Calculated properties

Formula & Symmetry & System & Method & Electronic heat capacity coefficient γ [mJ/(mol K²)] \\
\hline
RhCoCuAl3(010) surface & Amm2 & 8.3 Å thick & PBEsol+DMFT & 8.304 \\
Fe8InGaAl6 & Fmmm & - & PBEsol+DMFT & 103.41 \\
Ni5Zn2As(100) surface & I4/mmm & 3.6 Å thick & PBEsol+DMFT & 44.064 \\
YRhPO & P4/nmm & (100) surface, 3.9 Å film & PBEsol+DMFT & 13.176 \\
Ta2Rh2In & - & (001) thin film, slab thickness of about 8 Å, indexed in the ordered cell, Ta atoms nearest the surface replaced with Nb & PBEsol+DMFT & 11.660 \\
Ti2Ta5 & R-3m & -1% strain applied along the [11-20] axis & PBEsol+DMFT & 32.144 \\
Hf3NbC2Si2 & P3m1 & +1.5% uniaxial strain along [1-100] & PBEsol+DMFT & 10.440 \\
CaFe2Si2 & I4/mmm & 2 GPa & PBEsol+DMFT & 42.500 \\
ScVSb & - & (001) thin film, slab thickness of about 13 Å, indexed in the ordered cell, Sc atoms nearest the surface replaced with Hf & PBEsol+DMFT & 10.008 \\
PdAu2In & P4/mmm & - & PBEsol+DMFT & 3.772 \\
Sr2LaRuO6 & P4/mmm & in the unit cell of Sr2ScRuO6 & PBEsol+DMFT & 32.62 \\
AgCuBr6 & R-3 & - & PBEsol+DMFT & 4.952 \\
ZrNb2CrC4 & R3m & (11-20) surface, 4.7 Å film & PBEsol+DMFT & 17.448 \\
VRe8 & I4/mmm & - & PBEsol+DMFT & 21.303 \\
MgTiCu2Ga2 & P-3m1 & in the unit cell of MgScCu2Ga2 & PBEsol+DMFT & 5.670 \\
Ag2V3S6Te & P-62m & - & PBEsol+DMFT & 15.12 \\
LaCo2Sn2B & P4/mmm & in the unit cell of LaCo2Ga2B & PBEsol+DMFT & 17.064 \\
TiTaPt2Al4 & Pmm2 & - & PBEsol+DMFT & 15.320 \\
Cu2AgNi3O6 & C2/m & - & PBEsol+DMFT & 22.25 \\
Hf8Cr & I4/mmm & in the unit cell of Nb8Cr & PBEsol+DMFT & 30.663 \\
Ti5Ru & Cmmm & - & PBEsol+DMFT & 21.222 \\
V4In2CN & P-3m1 & (10-10) surface, 7.8 Å film & PBEsol+DMFT & 31.376 \\
ScMn2 & Fd-3m & - & PBEsol+DMFT & 15.948 \\
Hf4Ni4BiSb3 & Fmm2 & - & PBEsol+DMFT & 16.87 \\
CoPd & - & (0001) thin film, ~8 Å slab cut parallel to {111} of the cubic parent structure, with Ru occupying the outermost Pd sites & PBEsol+DMFT & 17.072 \\
CoCu2Ag2 & P3m1 & 16 GPa & PBEsol+DMFT & 83.55 \\
Fe2CoNiGe8 & Immm & biaxial ε∥ = +0.8%, (010) plane & PBEsol+DMFT & 30.36 \\
Hf4CoAg & P4/mmm & - & PBEsol+DMFT & 15.684 \\
LaNiBN & P4/nmm & - & PBEsol+DMFT & 4.456 \\
TiVPtSe6 & Cm & - & PBEsol+DMFT & 44.001 \\
MgNi2In(10-10) surface & P63/mmc & 3.7 Å thick & PBEsol+DMFT & 14.012 \\
ZrTiMn2Co2Ga2 & P-4m2 & superlattice, 1/1 stacking & PBEsol+DMFT & 115.68 \\